DFT results

Task: estimate the PET-MAD-S 1.6 (machine-learned potential) result for AlGaIn5As7 (R3m, No. 160).
Answer: volume of the conventional unit cell (hexagonal axes) 911.4 Å³ and number of formula units Z 3